Computed values

Q: What does r2SCAN+rVV10 and r2SCAN give for rhombohedral In$_{2}$Mg$_{3}$Se$_{6}$ (R3)?
A: The elastic stiffness C11 is 53.5 GPa, the elastic stiffness C12 is 26.6 GPa, the elastic stiffness C13 is 21.3 GPa, the elastic stiffness C33 is 67.8 GPa, the elastic stiffness C44 is 14.5 GPa and the elastic stiffness C14 is -0.1 GPa.

Task: estimate the r²SCAN result for tetragonal Pd$_{2}$CaSb$_{2}$ (P4/nmm).
Answer: lightness (L*) 75, color coordinate a* 12, CIELAB yellow-blue coordinate b* 24 and chroma C* 26

Q: What does r2SCAN+rVV10 give for triclinic XeF$_{2}$N$_{2}$O$_{4}$ (P$\bar{1}$)?
A: The EFG V$_{zz}$ (Xe) is 244 ×10²¹ V/m², the xenon electric field gradient (EFG) asymmetry parameter is 0.03, the Xe quadrupolar coupling constant C$_{Q}$ (absolute value) is 674 MHz, the highest Xe NQR frequency is 337 MHz, the EFG V$_{zz}$ (N) is -2.96 ×10²¹ V/m² and the nitrogen electric field gradient (EFG) asymmetry parameter is 0.28.

Task: estimate the HSE result for a C$_{Si}$ center in 4H-SiC.
Answer: M$_{tot}$ (q = 0) 0 μ_B

Task: estimate the GGA-PBEsol result for ZnIn2SnP4 (I-42m).
Answer: incompressibility 70 GPa

Task: estimate the r²SCAN result for monoclinic ReBaO$_{4}$F (C2/m).
Answer: m*$_{DOS}$ (electrons) 3.1 m_0, effective density of states for electrons at T = 300 K 1.3e+20 per cm³, splitting between the lowest and second-lowest conduction bands 0.09 eV, hole eff. mass 15 m_0, hole DOS mass m$_{dh}$ 24 m_0 and effective valence band density of states (300 K) 2.9e+21 per cm³

Task: estimate the r²SCAN result for hexagonal CrSc$_{6}$Sb$_{2}$ (P$\bar{6}$2m).
Answer: computed E$_{gap}$ 0.00 eV

Task: estimate the r²SCAN result for orthorhombic Ga$_{2}$TiZr$_{3}$ (Cmmm).
Answer: DOS at E$_{F}$ 0.63 per eV per atom